CrNi3As2 (space group Ibam), on the lattice of CrPd3As2 by r2SCAN meta-GGA -> DOS within ~0.4 eV of EF 0.789 states/eV per atom, near-EF spin polarization 2.85 %, highest spin moment of any atom 3.532 μ_B
Dy2O2Te (101) (I4/mmm) grown on WSe2 (0001) (P63/mmc), fit 2 by r2SCAN+rVV10 -> interface separation energy 0.499 J m-2, shortest interatomic distance across the interface 3.09 Å, interface dipole -0.700 eV
WO3 (space group Pbcn), O vacancy, site 8d at 0.22 0.49 0.01 by DD-RSH-CAM (remark: further charges may be stable) -> (+/2+) double donor level above the valence band 3.74 eV, (+/2+) double donor level below the conduction band 0.02 eV, (0/+) donor level above the valence band 3.75 eV, (0/+) donor level below the conduction band 0.00 eV
MnCu4Au (space group Cmmm, orthorhombic) by r2SCAN+SOC -> MAE/V 0.74 MJ/m³, MAE 0.36 meV per magnetic atom
CeCoSnH2 (space group P63/mmc, hexagonal) by r2SCAN meta-GGA -> PDOS(EF) of cerium 5d orbitals per eV per atom of Ce 0.59, PDOS(EF) of cerium 4f orbitals per eV per atom of Ce 1.14, PDOS(EF) of cobalt 3d orbitals per eV per atom of Co 1.30, PDOS(EF) of tin 5s orbitals per eV per atom of Sn 0.015, PDOS(EF) of tin 5p orbitals per eV per atom of Sn 0.52, PDOS(EF) of hydrogen 1s orbitals per eV per atom of H 0.018
MgCu2Au6 (space group C2/m) by r2SCAN meta-GGA -> DOS at EF with SOC 0.26 per eV per atom
Ac2MnO5 (space group Pnma, orthorhombic) by HSE06 hybrid DFT -> calculated bandgap 3.9 eV
MnFePtCo (space group Imm2, orthorhombic) by MS-PBEl -> DOS within ~0.4 eV of EF 0.935 states/eV per atom, highest spin moment of any atom 3.199 μ_B